{"formula": "Zr3Ti2Sb3", "sg": "P6_3/mcm", "xc": "DFT-r2SCAN", "remark": "With all its spins parallel, the crystal lies 1.4 meV per spin above this order in r2SCAN, which is far less than in the model. So its spins don't follow the model, and none of these values can be relied on", "⟨μ_spin(Ti)⟩ including induced moments [μ_B]": 0.79}
{"formula": "SrPt3In2", "sg": "P6/mmm", "xc": "DFT-r2SCAN", "lowest Γ-point phonon frequency excluding acoustic modes (imaginary reported as negative) [cm-1]": -50.10}
{"formula": "ZnMn2GaO6", "sg": "P1", "xc": "r²SCAN+U", "mean Bader atomic volume of zinc [Å³]": 9.0, "mean Bader atomic volume of manganese [Å³]": 7.3, "mean Bader atomic volume of gallium [Å³]": 7.1, "mean Bader atomic volume of oxygen [Å³]": 11.3}
{"formula": "Zn2In", "sg": "Cmcm", "xc": "vdW-DF3-opt1", "density of states within about 0.2 eV of the Fermi energy [states/eV per atom]": 0.333}
{"formula": "NaV2Cl6", "sg": "C2/m", "xc": "r²SCAN+U", "V 3d electron count per atom (filled states)": 3.5, "vanadium 3d band centre (filled states only, Fermi level at zero) [eV]": -1.94, "Cl 3p electron count per atom (filled states)": 5.5, "chlorine 3p band centre (filled states only, Fermi level at zero) [eV]": -3.67}
{"formula": "Zn2InTaN4", "sg": "Pmn2_1", "xc": "DFT-r2SCAN", "average Bader charge of Zn [e]": 1.13, "average Bader charge of In [e]": 1.60, "average Bader charge of Ta [e]": 2.49, "average Bader charge of N [e]": -1.59}
{"formula": "Cu2WS4", "sg": "P-42m", "xc": "r²SCAN+rVV10 and r²SCAN", "average LO phonon energy [meV]": 46}
{"formula": "ScTiSbO6", "sg": "P312", "xc": "DFT-r2SCAN", "crystallographic density D_x [g/cm³]": 5.01, "energy above the convex hull of competing phases [meV/atom]": 58, "cohesion energy [eV/atom]": 5.88}
{"formula": "ZrPt2SSe5", "sg": "P3m1", "xc": "HSE06+D3(BJ)", "remark": "doubtful: it includes the strain energy of another functional's geometry", "formation energy from the elements [eV/atom]": -0.81}
{"formula": "Ni6Ga5", "sg": "C2/m", "xc": "DFT-r2SCAN", "unscreened plasma frequency [eV]": 2.98, "√⟨v_F²⟩ [×10⁵ m/s]": 3.07, "ρλ [×10⁻¹⁶ Ω m²]": 18.7, "lowest plasma frequency ω_p [eV]": 2.86, "maximum Drude plasma frequency [eV]": 3.18, "ρ_0λ along the best axis [×10⁻¹⁶ Ω m²]": 17.7}
{"formula": "InGa2P3", "sg": "P3m1", "case": "+0.8% biaxial strain in the (0001) plane", "xc": "SG4", "energy relative to the unstrained structure [meV/atom]": 1.315, "half-trace of the in-plane stress tensor (compression negative) [GPa]": 1.292}
{"formula": "CaPd3In5", "sg": "Cmcm", "xc": "DFT-r2SCAN", "absorption cross section per particle volume (C_abs/V) for a small sphere immersed in water, 400 to 700 nm [μm²/μm³]": 22, "absorption cross section per particle volume (C_abs/V) for a small sphere immersed in water, 700 to 1350 nm [μm²/μm³]": 4.2}
{"formula": "La3RhAl3Ge2", "sg": "P-62m", "xc": "r²SCAN+D3(BJ)-ATM+SOC", "remark": "doubtful: it includes the strain energy of another functional's geometry", "formation energy from the elements [eV/atom]": -0.85}
{"formula": "V2W3CN4", "sg": "P3m1", "case": "neutral N vacancy (site 3 of 4), 40-atom cell", "xc": "PBEsol+DMFT", "max. long-lived d moment (PM state) [μ_B]": 0.100, "largest instantaneous d-shell magnetic moment [μ_B]": 1.717}
{"formula": "InAlAsBi", "sg": "P-4m2", "case": "on the lattice of InAlAsSb", "xc": "DFT-r2SCAN", "average nearest-neighbour interatomic distance [Å]": 2.596, "average distance from the Bi site to its 4 nearest neighbors [Å]": 2.747}
{"formula": "BaCuAsF", "sg": "P4/nmm", "xc": "DFT-r2SCAN", "volume [Å3/atom]": 20.4}